DFT results

[r²SCAN+rVV10] Tl17O7Br3 (P63/mmc, hexagonal): unit cell volume (Z = 2) = 1330 Å³
[r²SCAN+U] Sr3CuFe2O9 (P-3m1, trigonal): volume of the unit cell (Z = 1) = 171.3 Å³, volume per atom = 11.42 Å³
[r2SCAN] Pd6PtSn12 (R-3): conventional cell volume (hexagonal axes) = 1348 Å³, number of formula units Z = 3
[HSE06] Ca2PdPtGe6 (Amm2, orthorhombic): cell volume V (20 atoms) = 396.6 Å³
[r2SCAN] V4AuAlGe2 (P-6m2, hexagonal): conventional cell volume (Z = 1) = 116.4 Å³
[r2SCAN] Sc3IrZn2 (P4/mmm): unit cell volume = 107.3 Å³, number of formula units Z = 1
[PBE] KTiOTe (Pmm2, orthorhombic): unit-cell volume = 109.8 Å³, number of atoms in the cell = 4
[r2SCAN] LaNi2Al2 (P-3m1, trigonal): unit cell volume (5 atoms) = 95.20 Å³, volume per atom = 19.04 Å³
[r²SCAN+rVV10] Mg31HgSe31 (P4mm, tetragonal): unit-cell volume = 1293 Å³, number of atoms in the cell = 63
[vdW-DF2] ordered K1.75Li0.25S (P-43m, cubic): cell volume (12 atoms) = 391.0 Å³
[r2SCAN] AlSi2C2N (Pmn21, orthorhombic): unit-cell volume = 124.4 Å³, number of atoms in the cell = 12, volume per atom = 10.37 Å³
[r²SCAN+U] MnO2 (C2/m): unit cell volume (Z = 30) = 1338 Å³
[r2SCAN] Hf3SiC2 (P63/mmc): conventional cell volume = 174.1 Å³, number of formula units Z = 2
[PET-OMat-S (machine-learned potential)] Ba2AgIn4Al3 (P-4m2, tetragonal): conventional cell volume (10 atoms) = 273.1 Å³, volume per atom = 27.31 Å³
[r²SCAN+rVV10] ScWAs3 (Pbcm, orthorhombic): volume of the conventional unit cell = 364.6 Å³, number of atoms in the cell = 20
[HSE06] vacancy-ordered double perovskite Cs2HfBr6 (Fm-3m): unit cell volume (Z = 4) = 1376 Å³
[r2SCAN] ordered SrS0.5Se0.5 (R-3m, rhombohedral): unit cell volume (hexagonal axes) = 351.1 Å³, number of atoms in the cell = 12, volume per atom = 29.26 Å³
[PBEsol] SnSi (I-4m2): unit cell volume = 319.3 Å³, number of formula units Z = 6
[GAM] CaCuGe (P63/mmc, hexagonal) (remark: doubtful: it relaxed to a cell whose proportions differ from the given one's by over 8%): cell volume V (6 atoms) = 122.4 Å³
[LDA] CaZrO3 (R3c, rhombohedral): unit-cell volume (hexagonal axes, 30 atoms) = 381.2 Å³
[PBEsol] B2 ScCu (Pm-3m): unit cell volume (Z = 1) = 33.07 Å³
[LDA] ScRuPtSn (I-4m2): cell volume V (8 atoms) = 129.2 Å³
[PET-MAD-S 1.6+D3(BJ) (machine-learned potential)] rocksalt CsCl: unit cell volume = 333.8 Å³, number of formula units Z = 4
[r²SCAN+rVV10] ZrSnTe4 (Cmc21, orthorhombic): unit-cell volume = 771.5 Å³, number of formula units Z = 4, volume per atom = 32.14 Å³
[PBE] full-Heusler Fe2CrSi: conventional cell volume = 174.7 Å³, number of atoms in the cell = 16
[GFN1-xTB (tight binding)] Ga2AlAs3 (Cm): unit cell volume = 557.2 Å³, number of atoms in the cell = 24, volume per atom = 23.22 Å³
[PET-OMAD-S (machine-learned potential)] Bi2ScS4Cl (C2/m, monoclinic): conventional cell volume = 355.9 Å³, number of formula units Z = 2
[r2SCAN] EuH2 (Pnma): cell volume (12 atoms) = 160.3 Å³, volume per atom = 13.36 Å³
[r2SCAN] PuPO (Cmcm, orthorhombic): volume of the unit cell (Z = 4) = 198.2 Å³, volume per atom = 16.52 Å³
[PBEsol] Ta2Ru3Al (P4/mmm, tetragonal): cell volume V (Z = 1) = 88.44 Å³
[r²SCAN+U] KCrUO6 (P21/c, monoclinic): unit cell volume (Z = 4) = 561.6 Å³
[PET-OMat-S (machine-learned potential)] BPC2 (P2221, orthorhombic): conventional cell volume (8 atoms) = 66.80 Å³